compound & symmetry & case & theory & remark & result \\
\hline
Ca2SnO4 & Imma & Li on Ca's site, site 4e at 0 0.25 0.61 & DD-RSH-CAM & further charges may be stable & (0/−) defect level above the top of the valence band 2.15 eV; (0/−) defect level below the bottom of the conduction band 3.33 eV \\
cobalt silicide Co2Si3 & P-4c2 & - & r2SCAN meta-GGA & - & N(E_F) 0.50 per eV per atom \\